DFT results

KLi₂BO₃ (Pmmn), element: Li by r2SCAN (remark: may include the filling of a band) => binding energy of the most weakly bound Li atom 4.25 eV, potential vs. Li metal for removing the least tightly bound Li atom 4.25 V